DFT results

formula & space group & method & result \\
\hline
SrSnTeO6 & P312 & HSE06 & unit cell volume (Z = 1) 131.3 Å³ \\
K3Tm(PO4)2 & P21/m & r2SCAN & cell volume 381.6 Å³; number of atoms in the cell 28 \\